{"compound": "LiNiAsO4", "space_group": "Imma", "method": "r2SCAN+U", "net magnetic moment [μB per formula unit]": 0.00}
{"compound": "CsAgTe2", "space_group": "I4/mmm", "method": "r2SCAN+rVV10", "net magnetic moment [μB per formula unit]": 0.00}
{"compound": "FeSi-type RuGe", "method": "DFT-PBEsol", "net magnetic moment [μB per formula unit]": 0.00}
{"compound": "LiCa2Si", "space_group": "P63/mmc", "method": "DFT-r2SCAN", "net magnetic moment [μB per formula unit]": 0.00}
{"compound": "CeGa2Al2", "space_group": "I4/mmm", "method": "DFT-PBE", "net magnetic moment [μB per formula unit]": 0.72}
{"compound": "KCrF3", "space_group": "I4/mcm", "method": "r2SCAN+U+rVV10", "net magnetic moment [μB per formula unit]": 0.00}
{"compound": "L12-ordered Fe3Pt", "method": "DFT-r2SCAN", "net magnetic moment [μB per formula unit]": 9.29}
{"compound": "FePt6Sn", "space_group": "P4/mmm", "method": "DFT-r2SCAN", "net magnetic moment [μB per formula unit]": 0.00}